GFN1-xTB (tight binding) run on fcc titanium finished: volume of the conventional unit cell (4 atoms) = 73.46 Å³, volume per atom = 18.37 Å³
MEAM (force field) run on CoAl3 (space group Pm-3m) finished: unit-cell volume = 55.24 Å³, number of formula units Z = 1, volume per atom = 13.81 Å³
r2SCAN+rVV10 run on cesium mercury tin oxide Cs₂HgSnO₄ (space group #82) finished: cell volume = 333.0 Å³, number of atoms in the cell = 16, volume per atom = 20.81 Å³
PET-OMat-S (machine-learned potential) run on Ca-Zr-Rh-Al compound CaZrRhAl (space group #216) finished: unit cell volume = 297.6 Å³, number of formula units Z = 4
SevenNet-l3i5 (machine-learned potential) run on Ag-Pd-Sn compound Ag₂PdSn (space group #11) finished: cell volume = 146.6 Å³, number of formula units Z = 2
DFT-r2SCAN run on antifluorite Rb2Te (space group Fm-3m) finished: unit cell volume = 626.8 Å³, number of formula units Z = 4
MACE-MPA-0 (machine-learned potential) run on CoFe3 (space group C2/m) finished: unit cell volume (Z = 2) = 94.49 Å³
DFT-r2SCAN run on Hg₂As₃Br (space group #15) finished: unit cell volume (24 atoms) = 626.9 Å³, volume per atom = 26.12 Å³
DFT-r2SCAN run on Zr-Ta-Ru compound Zr₂Ta₂Ru (space group #139) finished: cell volume V = 186.3 Å³, number of formula units Z = 2
PET-MAD-S 1.6 (machine-learned potential) run on vanadium tantalum germanide VTaGe₄ (space group #12) finished: cell volume V = 182.6 Å³, number of formula units Z = 2, volume per atom = 15.22 Å³
rMS-RPBEl run on barium selenide Ba₂Se₃ (space group #2) finished: unit cell volume (5 atoms) = 176.9 Å³, volume per atom = 35.39 Å³
EAM (force field) run on PtAu (space group P4/mmm) finished: unit cell volume (Z = 1) = 34.10 Å³
PET-OMat-S (machine-learned potential) run on ordered Hf₀.₄Zr₀.₄Ti₀.₂N (space group #71) finished: volume of the unit cell (20 atoms) = 230.2 Å³
MACE-MPA-0 (machine-learned potential) run on Mn-Fe-Pt-Pd compound MnFePtPd₅ (space group #47) finished: unit cell volume = 120.6 Å³, number of atoms in the cell = 8
r2SCAN+rVV10 run on titanium osmium antimonide TiOsSb (space group #129) finished: volume of the conventional unit cell (Z = 2) = 108.7 Å³
PET-OMat-S (machine-learned potential) run on sodium palladium hydride Na₂PdH₄ (space group #139) finished: conventional cell volume = 183.9 Å³, number of atoms in the cell = 14, volume per atom = 13.14 Å³